First-principles data

HSE06+D3 run on SSe3SnZr [Pm, No. 6] finished: mean spacing of the layers = 6.307 Å